Simulation summary

formula	symmetry	system	method	result
Na2ZrSnSe4	P2/m	119Sn Mössbauer spectrum	r2SCAN+rVV10	Sn isomer shift relative to CaSnO₃ or SnO₂ 3.66 mm/s; quadrupole splitting (QS) at the Sn site -0.16 mm/s; EFG Vzz (Sn) 1.96 ×10²¹ V/m²; η of the EFG at Sn 0.00
WC-type tungsten mononitride	-	-	DFT-r2SCAN	EFG Vzz (W) 16.8 ×10²¹ V/m²; η of the EFG at W 0.00; EFG Vzz (N) 0.76 ×10²¹ V/m²; η of the EFG at N 0.00; magnitude of the N quadrupole coupling constant 0.378 MHz; highest N NQR frequency 0.283 MHz
MnHf₂Si₂	P4/mbm	-	DFT-r2SCAN	hafnium 5d occupation number per atom 3.3; normalized first moment of the occupied Hf 5d projected density of states about EF -2.50 eV; manganese 3d occupation number per atom 5.7; normalized first moment of the occupied Mn 3d projected density of states about EF -2.33 eV; silicon 3p occupation number per atom 3.0; normalized first moment of the occupied Si 3p projected density of states about EF -3.65 eV
KFe₂P₂O₈	P2₁/c	-	r2SCAN+U shifted to the HSE06 gap	static refractive index n(0) 1.77; optical permittivity ε_opt 3.14; n(589 nm) 1.83; static electronic birefringence 0.042; Δn at 589 nm 0.024; lowest photon energy with direct absorption coefficient α_dir ≥ 1 μm⁻¹ 1.74 eV